DFT results

compound	symmetry	case	functional	result
Au6ZnGe2	C2/m	-	r²SCAN	shear elastic modulus 12.2 GPa; E 35.2 GPa; ν 0.44; ρ 14.2 g/cm³; K 85.7 GPa; A^U 8.5
P4/nmm ThOS(001) grown on Fd-3m MgAl2O4(100)	-	-	r2SCAN+rVV10 with HSE06 band edges	valence band offset ΔE_v (positive if lower in MgAl2O4) 2.33 eV; conduction band offset ΔE_c (positive if lower in MgAl2O4) -3.09 eV
interface between Ca and GaAs(001)	-	-	r²SCAN	interfacial energy σ -3.76 J m⁻²
Zr2CuZn3	P63/mmc	-	r²SCAN	number of electrons in occupied 4d states per Zr atom 3.5; occupied Zr 4d band centre relative to E_F -1.57 eV; number of electrons in occupied 3d states per Cu atom 9.7; occupied Cu 3d band centre relative to E_F -3.17 eV; number of electrons in occupied 3d states per Zn atom 9.9; occupied Zn 3d band centre relative to E_F -7.30 eV
Ta3Zn2N	P4_132	-	r²SCAN	reflectance at 450 nm 50 %; reflectance at 550 nm 55 %; reflectance at 633 nm 55 %; reflectance at 650 nm 55 %
CeMn2Si2	I4/mmm	-	r²SCAN	mean Bader basin volume V_Bader of Ce 20.3 Å3; mean Bader basin volume V_Bader of Mn 13.9 Å3; mean Bader basin volume V_Bader of Si 20.4 Å3
Mg2(PO4)(OH)·3H2O	P21/c	-	r²SCAN	main component V_zz of the EFG tensor at P 0.37 ×10²¹ V/m²; P-site field-gradient asymmetry parameter 0.58
Rb3Fe2H9	P6_3/mmc	-	r²SCAN	distance to the convex hull 0.0 meV atom⁻¹; atomisation energy per atom 2.46 eV atom⁻¹; ρ 2.93 g/cm³
IrCu2Zn2	C2/c	-	r²SCAN	mean Bader basin volume V_Bader of Ir 18.8 Å3; mean Bader basin volume V_Bader of Cu 11.6 Å3; mean Bader basin volume V_Bader of Zn 11.2 Å3
V2OF5	Pc	-	r2SCAN+U	net magnetic moment μ 0.4 μB per atom
Ga2Si2O7	C2/c	carriers: electrons	HSE06 with spin-orbit coupling where it matters, at 300 K	density of states effective mass for electrons m_de with the HSE06 hybrid functional 0.41 mₑ
Sr2Cu4InGa3	P-4m2	-	r²SCAN	number of electrons in occupied 3d states per Cu atom 9.7; occupied Cu 3d band centre relative to E_F -3.15 eV; number of electrons in occupied 5s states per In atom 1.3; occupied In 5s band centre relative to E_F -5.54 eV; number of electrons in occupied 5p states per In atom 2.5; occupied In 5p band centre relative to E_F -2.66 eV
double perovskite BYNO	-	Nb 3d photoelectron line, reference: niobium, in space group 229	r²SCAN	core-electron binding energy (CEBE) measured from the VB top 204.70 eV; chemical shift of the core level 2.40 eV; core-level shift in the initial-state approximation 0.48 eV; screening contribution to ΔE_B 1.92 eV
TiMn2B4	Immm	-	r²SCAN	average interband ε₂ between 800 and 2500 nm 32
TlBrF	Pm	-	r2SCAN's bands fitted to HSE06's (with spin-orbit coupling)	input bandgap (HSE06+SOC) 2.62 eV
Rb2MnF5	P4/mmm	-	r2SCAN+U	net magnetic moment μ 0.0 μB per atom